First-principles data

AuSiSb [R3m, #160] / r²SCAN / calculated E$_P$ at the smallest direct gap 9.50 eV / calculated offset of the absorption edge above E$_g$ 1.19 eV
BaSrSbO$_4$ [P1, #1] / r2SCAN+rVV10 / calculated E$_P$ at the smallest direct gap 1.28 eV
KSnAs [P6$_3$mc, #186] / r2SCAN+rVV10 / calculated E$_P$ at the smallest direct gap 2.28 eV / calculated offset of the absorption edge above E$_g$ 0.44 eV
Na2AgAs [Cmcm] / r²SCAN / calculated E$_P$ at the smallest direct gap 0.89 eV
Bi(NH$_2$)Se [Immm, #71] / r²SCAN / calculated E$_P$ at the smallest direct gap 8.06 eV / calculated offset of the absorption edge above E$_g$ 0.00 eV
CdSiSe$_2$S [P4$_2$/mnm, #136] / r²SCAN / calculated E$_P$ at the smallest direct gap 0.00 eV
LaAl$_2$(BO$_3$)$_3$ [P321, #150], gap: HSE06, wavelength: 589, thickness: 500 / r²SCAN / calculated E$_P$ at the smallest direct gap 0.03 eV
wolframite-type ScTaO$_4$ / r²SCAN / calculated E$_P$ at the smallest direct gap 0.33 eV
Ba$_3$ONBr [P3m1, #156] / r2SCAN+rVV10 / calculated E$_P$ at the smallest direct gap 0.01 eV / calculated offset of the absorption edge above E$_g$ 0.52 eV
RbVNF$_3$ [P4mm, #99] / r²SCAN / calculated E$_P$ at the smallest direct gap 0.00 eV
LiSrSb [P6$_3$/mmc, #194], gap: HSE06, wavelength: 589, thickness: 500 / r²SCAN / calculated E$_P$ at the smallest direct gap 4.34 eV